r2SCAN meta-GGA gives the Mössbauer signal from 99Ru nuclei in MoRu2V8 (C2/m, #12) a ruthenium isomer shift referenced to metallic ruthenium of 0.20 mm/s, a ruthenium nuclear quadrupole coupling e²Qq of -0.18 mm/s, an EFG Vzz (Ru) of -2.37 ×10²¹ V/m² and a Ru quadrupolar asymmetry parameter ηQ of 0.01. r2SCAN meta-GGA predicts that the Mössbauer signal from 99Ru nuclei in Rh5RuSc6 (Cmmm, #65) has a ruthenium isomer shift referenced to metallic ruthenium of -0.15 mm/s, a ruthenium nuclear quadrupole coupling e²Qq of -0.07 mm/s, an EFG Vzz (Ru) of -0.87 ×10²¹ V/m² and a Ru quadrupolar asymmetry parameter ηQ of 0.56. r2SCAN meta-GGA predicts that the 99Ru Mössbauer spectrum of TiRu4Sn3 (I4/mmm) has a ruthenium isomer shift referenced to metallic ruthenium of -0.64 mm/s, a ruthenium nuclear quadrupole coupling e²Qq of 0.07 mm/s, an EFG Vzz (Ru) of 0.95 ×10²¹ V/m² and a Ru quadrupolar asymmetry parameter ηQ of 0.23. r2SCAN meta-GGA predicts that the Mössbauer signal from 99Ru nuclei in CoO6RuSr3 (C2/c, #15) has a ruthenium isomer shift referenced to metallic ruthenium of -0.22 mm/s, a ruthenium nuclear quadrupole coupling e²Qq of 0.83 mm/s, an EFG Vzz (Ru) of 10.8 ×10²¹ V/m² and a Ru quadrupolar asymmetry parameter ηQ of 0.54. r2SCAN meta-GGA predicts that the Mössbauer signal from 99Ru nuclei in B4Ru4Sr (P42/n, #86) has a ruthenium isomer shift referenced to metallic ruthenium of -0.14 mm/s, a ruthenium nuclear quadrupole coupling e²Qq of 0.74 mm/s, an EFG Vzz (Ru) of 9.56 ×10²¹ V/m² and a Ru quadrupolar asymmetry parameter ηQ of 0.44.